Calculated properties

CaCoGa3 [Pnma] / r2SCAN / density of states at the Fermi level: 0.53 per eV per atom
Eu2MgSi2O7 [P-421m] / r2SCAN / E_hull: 0.0 meV atom⁻¹ / cohesive energy: 6.13 eV/atom / crystallographic density D_x: 5.00 g/cm³
C49 HfSi2 [Cmcm], evaluated at temperature T = 300 K / r2SCAN / v_median of heat carriers along the axis of largest κ: 2.4 km s⁻¹ / median τ of heat-carrying phonons along the κ_max direction: 18 ps
InTe3 [Im-3m], (100) surface / r²SCAN+rVV10 / surface energy γ: 0.32 J/m2
Tb0.6Si0.4O1.7/GaN gate stack / r²SCAN with hybrid band edges (remark: a learned potential made the glass; 4f levels left out) / valence band offset (VBO, barrier for holes): 0.988 eV
BaTa2O6 [P-31m], positive charge carriers (holes) / r²SCAN + SOC / maximum power factor per unit relaxation time (PF/τ) at room temperature: 8.8 ×10¹⁰ W/(m K² s) / maximum power factor per unit relaxation time (PF/τ) at 600 K: 23 ×10¹⁰ W/(m K² s) / maximum power factor per unit relaxation time (PF/τ) at 900 K: 32 ×10¹⁰ W/(m K² s)
ordered Sc0.5In0.25Ga0.25N [C2/m] / r2SCAN / crystallographic density D_x: 6.079 g/cm³ / avg. NN distance r_NN: 2.206 Å / a: 10.36 Å / lattice parameter b: 3.194 Å / lattice parameter c: 5.549 Å / angle between the a and c axes of the conventional cell: 100.3 °
MoCo3Al2 (101) surface [P4/mmm], 13.1 Å thin film / v2-sregTM / WF: 4.19 eV